| formula | symmetry | theory | remark | result | observed |
|---|---|---|---|---|---|
| rhombohedral Hf₃Zr₅N₈ | R-3m | r2SCAN meta-GGA | - | density 9.63 g/cm³; energy above competing phases 41 meV/atom; cohesive energy 7.29 eV/atom; states at Fermi level 0.30 per eV per atom | - |
| cubic ZrTiMn₄ | F-43m | GGA-PBEsol | - | density 7.602 g/cm³; mean distance to the nearest neighbour 2.534 Å; lattice constant a 6.794 Å; mean distance from the Zr site to its 16 nearest neighbours 2.849 Å | - |
| MnVBO4 | Pnma | r2SCAN+U | - | density 4.49 g/cm³ | - |
| orthorhombic Sc₄GeAs₃ | Cmmm | r2SCAN meta-GGA | - | density 4.80 g/cm³; energy above competing phases 72 meV/atom; cohesive energy 4.91 eV/atom; states at Fermi level 0.26 per eV per atom | - |
| amorphous Sb42Ge13Se34Te11 | - | r2SCAN+rVV10 | a learned potential made the glass | density 5.502 g/cm³; Young's modulus 26.2 GPa; mean coordination 2.84; mean bond length 2.706 Å; formation energy -0.0653 eV/atom | - |
| Cu3CdAs4 | I-42m | r2SCAN+rVV10 | - | density 6.00 g/cm³; energy above competing phases 287 meV/atom; cohesive energy 3.01 eV/atom; states at Fermi level 0.46 per eV per atom | - |
| monoclinic DyFeAl₄ | P2₁/m | r2SCAN meta-GGA | - | density 5.22 g/cm³; energy above competing phases 96 meV/atom; states at Fermi level 0.32 per eV per atom | - |
| Mg3Ga | Pm-3m | r2SCAN meta-GGA | - | density 2.97 g/cm³; energy above competing phases 44 meV/atom; cohesive energy 2.08 eV/atom; states at Fermi level 0.37 per eV per atom | - |
| orthorhombic RbNbTeO₆ | Imma | r2SCAN meta-GGA | - | density 4.89 g/cm³; energy above competing phases -93 meV/atom; cohesive energy 5.00 eV/atom | - |
| melt-quenched amorphous Ni₅₅Zr₂₆W₉N₁₀ | - | r2SCAN meta-GGA | a learned potential made the glass | density 9.027 g/cm³; formation energy -0.376 eV/atom | - |
| monoclinic Ca₃Pt₄Si₂ | C2/m | r2SCAN meta-GGA | - | density 8.89 g/cm³ | - |
| melt-quenched amorphous Ge₃₀Si₂₃Sb₉S₃₈ | - | r2SCAN+rVV10 | a learned potential made the glass | density 3.385 g/cm³; Young's modulus 39.948 GPa; mean coordination 3.133; mean bond length 2.359 Å; formation energy -0.211 eV/atom | - |
| tetragonal AlSb | P4₂/mnm | r2SCAN+rVV10 | - | density 4.03 g/cm³; energy above competing phases 84 meV/atom; cohesive energy 3.42 eV/atom | AlSb (F-43m): density 4.18 g/cm³ (solid at its melting point); AlSb (ZnS type, F-43m): cohesive energy 160 kcal/mol (atomization enthalpy at 298 K, thermochemical cycle) |
| triclinic Mg₂TiNbO₅N | P1 | r2SCAN meta-GGA | - | density 4.37 g/cm³; energy above competing phases 43 meV/atom; cohesive energy 6.12 eV/atom | - |
| orthorhombic IrPt₂Cu | Pmmm | GGA-PBEsol | - | density 19.18 g/cm³; mean distance to the nearest neighbour 2.676 Å; lattice constant a 2.716 Å; lattice constant b 3.832 Å; lattice constant c 5.371 Å; mean distance from the Ir site to its 12 nearest neighbours 2.707 Å | - |
| rhombohedral MgMn₆Se₅Te₂ | R3m | r2SCAN meta-GGA | not the ground state | density 4.290 g/cm³; mean distance to the nearest neighbour 2.601 Å; lattice constant a 4.285 Å; lattice constant c 73.33 Å; mean distance from the Mn site to its 4 nearest neighbours 2.615 Å | - |
| melt-quenched amorphous (SiO₂)₀.₈₇₆(P₂O₅)₀.₀₆₇(La₂O₃)₀.₀₅₆ | - | r2SCAN+rVV10 | a learned potential made the glass | density 2.67 g/cm³ | - |
| triclinic TeSO | P1 | r2SCAN+rVV10 | - | density 4.39 g/cm³; energy above competing phases 60 meV/atom; cohesive energy 3.35 eV/atom; states at Fermi level 0.06 per eV per atom | - |
| melt-quenched amorphous (Bi₂O₃)₀.₃₉₈(PbO)₀.₄₉₆(Ta₂O₅)₀.₁₀₅ | - | r2SCAN+rVV10 | a learned potential made the glass | density 8.251 g/cm³; Young's modulus 38.257 GPa; mean coordination of the cations 4.854; mean bond length 2.256 Å; formation energy -1.623 eV/atom | - |
| melt-quenched amorphous (Nb₂O₅)₀.₅₅(TeO₂)₀.₄₅ | - | r2SCAN+rVV10 | a learned potential made the glass | density 4.62 g/cm³ | - |
| melt-quenched amorphous Sb₂₅Se₇₅ (at.%) | - | r2SCAN+rVV10 | - | density 4.930 g/cm³; mean bond length 2.571 Å; formation energy -0.069 eV/atom | - |
| amorphous As34Ge30Te36 | - | r2SCAN+rVV10 | a learned potential made the glass | density 5.232 g/cm³; Young's modulus 27.645 GPa; mean coordination 2.960; mean bond length 2.579 Å; formation energy 0.076 eV/atom | - |
| a-Co₇₄Mo₁₃Sc₁₃ | - | r2SCAN meta-GGA | a learned potential made the glass | density 7.99 g/cm³ | - |
| triclinic Sr₃O₂(SO₄) | P-1 | r2SCAN meta-GGA | - | density 4.30 g/cm³; energy above competing phases 67 meV/atom; cohesive energy 5.12 eV/atom | - |